{"formula": "K3Sc2InO6", "sg": "C2/m", "xc": "r2SCAN meta-GGA", "mean net atomic charge of K from Bader analysis [e]": 0.81, "mean net atomic charge of Sc from Bader analysis [e]": 2.08, "mean net atomic charge of In from Bader analysis [e]": 1.87, "mean net atomic charge of O from Bader analysis [e]": -1.41}
{"formula": "Zr4Fe2In5", "sg": "P2/m", "xc": "r2SCAN meta-GGA", "mean net atomic charge of Zr from Bader analysis [e]": 1.27, "mean net atomic charge of Fe from Bader analysis [e]": -1.18, "mean net atomic charge of In from Bader analysis [e]": -0.54}
{"formula": "La3BiS2", "sg": "P-3m1", "xc": "r²SCAN+rVV10", "mean net atomic charge of La from Bader analysis [e]": 1.55, "mean net atomic charge of Bi from Bader analysis [e]": -1.53, "mean net atomic charge of S from Bader analysis [e]": -1.56}
{"formula": "Bi3SeCl7", "sg": "P3m1", "xc": "r²SCAN+rVV10", "mean net atomic charge of Bi from Bader analysis [e]": 1.60, "mean net atomic charge of Se from Bader analysis [e]": -0.64, "mean net atomic charge of Cl from Bader analysis [e]": -0.59}